Calculations on free holes in AgZn<sub>2</sub>AlTe<sub>4</sub> (I-42m) with HSE06 with spin–orbit coupling yield a maximum power factor divided by relaxation time at room temperature of 5.9 ×10¹⁰ W/(m K² s), a maximum power factor divided by relaxation time at 600 K of 18 ×10¹⁰ W/(m K² s) and a maximum power factor divided by relaxation time at 900 K of 33 ×10¹⁰ W/(m K² s).